First-principles data

compound	symmetry	case	theory	result
SiC2N4	Pn-3m	-	GW (G0W0 from r2SCAN)	theoretical band gap 7.00 eV
PdCo9V2	P4/mmm	-	DFT (r2SCAN)	permittivity at 633 nm (ε1) -7.7; permittivity at 633 nm (ε2) 32
ordered YAgSi0.5Ge0.5	P-6m2	periodic 1/1 multilayer	AM05	volume 20.2 Å³/atom
V2Pt2Se5Te3	P3m1	-	rVV10	volume 23.7 Å³/atom
NpCeN3	Pnma	-	DFT (r2SCAN)	net magnetic moment 0.40 μB/atom
fluorite-type Al2Pt	Fm-3m	-	TPSS	density of states within about 0.2 eV of the Fermi level 0.392 states/eV per atom; mean Fermi velocity 10.04 10⁵ m/s
IrRhMn2	I4/mmm	-	DFT (r2SCAN)	formation energy -0.44 eV/atom
HfZrGa6	P4/mmm	-	DFT (r2SCAN)	lattice constant a 4.046 Å; lattice constant c 8.288 Å